{"formula": "Li3LuI6", "sg": "C2", "xc": "r2SCAN+rVV10", "conventional cell volume [Å³]": 686.0, "number of formula units Z": 2, "volume per atom [Å³]": 34.30}
{"formula": "Pt3Cu5", "sg": "Cmmm", "xc": "DFT-PBEsol", "cell volume V [Å³]": 205.3, "number of formula units Z": 2}
{"formula": "SiC", "sg": "Imm2", "xc": "GFN1-xTB (tight binding)", "conventional cell volume [Å³]": 138.1, "number of atoms in the cell": 12}
{"formula": "HfTaNbC3", "sg": "Imm2", "xc": "DFT-PBEsol", "unit cell volume [Å³]": 136.1, "number of formula units Z": 2}
{"formula": "Cs2CdSnI6", "sg": "Fm-3m", "xc": "BEEF-vdW", "cell volume V [Å³]": 1931, "number of atoms in the cell": 40}
{"formula": "LiAuS", "sg": "Cmcm", "xc": "vdW-DF-cx", "cell volume (Z = 4) [Å³]": 229.8}
{"formula": "ZrC2O5", "sg": "P-1", "xc": "r2SCAN+rVV10", "unit-cell volume (64 atoms) [Å³]": 807.0}
{"formula": "AlZr3N2", "sg": "P63/mmc", "xc": "r2SCAN+rVV10", "unit cell volume (12 atoms) [Å³]": 178.1}
{"formula": "Ti6CuGa2", "sg": "P-62m", "xc": "DFT-HSE06", "unit-cell volume (Z = 1) [Å³]": 144.0}
{"formula": "HfZrPd3Ag", "sg": "Imm2", "xc": "OFR2", "conventional cell volume [Å³]": 408.5, "number of atoms in the cell": 24, "volume per atom [Å³]": 17.02}
{"formula": "cubic perovskite SrNbO3", "sg": "Pm-3m", "xc": "DFT-PBEsol", "unit-cell volume (5 atoms) [Å³]": 64.87}
{"formula": "Rh2Pt", "sg": "Pnma", "xc": "DFT-r2SCAN", "conventional cell volume (12 atoms) [Å³]": 170.8}
{"formula": "MgCd2Se3", "sg": "P63mc", "xc": "DFT-PBE", "volume of the unit cell (12 atoms) [Å³]": 346.2, "volume per atom [Å³]": 28.85}
{"formula": "Ru4RhNi", "sg": "P3m1", "xc": "DFT-PBEsol", "conventional cell volume [Å³]": 77.74, "number of atoms in the cell": 6}
{"formula": "Fe2Co5", "sg": "R-3m", "xc": "DFT-PBEsol", "volume of the unit cell (hexagonal axes) [Å³]": 220.3, "number of atoms in the cell": 21}
{"formula": "PtAl3", "sg": "C2/m", "xc": "DFT-PBE", "volume of the conventional unit cell (8 atoms) [Å³]": 125.0, "volume per atom [Å³]": 15.63}
{"formula": "rhombohedral elemental bismuth", "sg": "R-3m", "xc": "DFT-PBE", "unit cell volume (hexagonal axes, 6 atoms) [Å³]": 220.9}
{"formula": "Sn3Pb2Si", "sg": "P3m1", "xc": "PET-OMAD-S (machine-learned potential)", "unit-cell volume [Å³]": 408.8, "number of formula units Z": 2, "volume per atom [Å³]": 34.06}
{"formula": "Ti5TaC6", "sg": "C2/m", "xc": "GFN1-xTB (tight binding)", "unit-cell volume (Z = 2) [Å³]": 222.4}
{"formula": "Y2AsTe", "sg": "R-3m", "xc": "DFT-PBEsol", "volume of the unit cell (hexagonal axes) [Å³]": 311.0, "number of formula units Z": 3}
{"formula": "MgZnTl2F6", "sg": "Fm-3m", "xc": "DFT (LDA)", "cell volume V (40 atoms) [Å³]": 518.5}
{"formula": "ZnGaNS", "sg": "Pmc21", "xc": "SevenNet-l3i5 (machine-learned potential)", "unit cell volume (8 atoms) [Å³]": 124.1, "volume per atom [Å³]": 15.51}
{"formula": "Sn3NbN", "sg": "Pm-3m", "xc": "DFT-PBEsol", "unit cell volume (5 atoms) [Å³]": 94.72}
{"formula": "W3V", "sg": "Fm-3m", "xc": "HISS", "unit cell volume (Z = 4) [Å³]": 239.9, "volume per atom [Å³]": 14.99}